Computed values

LDA run on tetragonal CoFeReTi in P4mm finished: volume of the conventional unit cell (Z = 1) = 48.97 Å³
SevenNet-l3i5 (machine-learned potential) run on CsLiWO4 in F-43m finished: unit cell volume (Z = 4) = 639.8 Å³